First-principles data

* TaNb2N3 (space group R32): PET-MAD-S 1.6 (machine-learned potential) elastic stiffness c44 209.6 GPa, VRH Poisson's ratio 0.182, v_L (polycrystal) 7.202 km/s, polycrystalline transverse sound velocity 4.489 km/s, elastic Debye temperature θ_D 664.7 K
* Br6CdSn (space group R-3, no. 148): PET-OMAD-S (machine-learned potential) elastic stiffness c44 14.53 GPa, VRH Poisson's ratio 0.274, v_L (polycrystal) 2.806 km/s, polycrystalline transverse sound velocity 1.566 km/s, elastic Debye temperature θ_D 168.8 K
* Ru2RhNi2Ti5 (space group R-3m): SevenNet-l3i5 (machine-learned potential) elastic stiffness c44 28.75 GPa, VRH Poisson's ratio 0.406, v_L (polycrystal) 5.620 km/s, polycrystalline transverse sound velocity 2.241 km/s, elastic Debye temperature θ_D 309.8 K
* Cd2HgMgS4 (space group I-42m, no. 121): PET-OMat-S (machine-learned potential) elastic stiffness c44 25.77 GPa, VRH Poisson's ratio 0.349, v_L (polycrystal) 4.032 km/s, polycrystalline transverse sound velocity 1.944 km/s, elastic Debye temperature θ_D 220.9 K
* Al2NOSc4Zr2 (space group I4/mmm, no. 139): PET-OMat-S (machine-learned potential) elastic stiffness c44 59.86 GPa, VRH Poisson's ratio 0.255, v_L (polycrystal) 6.844 km/s, polycrystalline transverse sound velocity 3.924 km/s, elastic Debye temperature θ_D 502.8 K
* Ge2Mg (space group R-3m, no. 166): PET-OMAD-S (machine-learned potential) elastic stiffness c44 26.93 GPa, VRH Poisson's ratio 0.277, v_L (polycrystal) 4.511 km/s, polycrystalline transverse sound velocity 2.507 km/s, elastic Debye temperature θ_D 303.8 K
* CGe2Mn2Zr2 (space group I4/mmm, no. 139): SevenNet-l3i5 (machine-learned potential) elastic stiffness c44 33.75 GPa, VRH Poisson's ratio 0.314, v_L (polycrystal) 4.812 km/s, polycrystalline transverse sound velocity 2.506 km/s, elastic Debye temperature θ_D 338.7 K
* Pd8W (space group I4/mmm, no. 139): EAM (force field) elastic stiffness c44 60.53 GPa, VRH Poisson's ratio 0.391, v_L (polycrystal) 4.171 km/s, polycrystalline transverse sound velocity 1.762 km/s, elastic Debye temperature θ_D 239.5 K